{"compound": "hexagonal BaMg3", "space_group": "No. 194", "method": "PBEsol", "cell volume (Z = 2) [Å³]": 256.6}
{"compound": "tetragonal HfTaAl2", "space_group": "No. 123", "method": "PET-OMat-S (machine-learned potential)", "unit cell volume [Å³]": 70.72, "number of atoms in the cell": 4}
{"compound": "orthorhombic NaAcPb2SeS3", "space_group": "No. 44", "method": "HSE06", "unit cell volume (Z = 2) [Å³]": 439.9, "volume per atom [Å³]": 27.49}
{"compound": "trigonal Hg2BF4", "space_group": "No. 164", "method": "r2SCAN", "volume of the conventional unit cell [Å³]": 284.2, "number of atoms in the cell": 14}